Calculated properties

With r²SCAN+rVV10, harmonic, at constant volume, we obtain for K2ZnTe2 in Ibam a constant-volume heat capacity at 298 K (r2SCAN, harmonic approximation) of 122.0 J/(mol K).